We ran DFT (r2SCAN) on BaSrIn2Se5 in I4/mcm, No. 140 and found that its formation energy is -1.28 eV/atom.
When Ti2TaSe6 in P-31m, No. 162 is calculated with r2SCAN+rVV10, the formation energy is -1.18 eV/atom.
We ran DFT (r2SCAN) on Zn6SSe5 in P3m1 and found that its formation energy is -0.86 eV/atom.
We ran DFT (r2SCAN) on ScAuZnAl in F-43m, No. 216 and found that its formation energy is -0.57 eV/atom.
When Na3Sr3P2Sb in P-62m is calculated with DFT (PBEsol), the formation energy is -0.80 eV/atom.
We ran DFT (r2SCAN) on Ti3AlC2N2 in P3m1, No. 156 and found that its formation energy is -1.15 eV/atom.
We ran r2SCAN+rVV10 on CaPd3P16F48 in R3m, No. 160 and found that its formation energy is -2.42 eV/atom.
When ScRhCd4 in F-43m is calculated with hybrid DFT (HSE06), the formation energy is -0.15 eV/atom.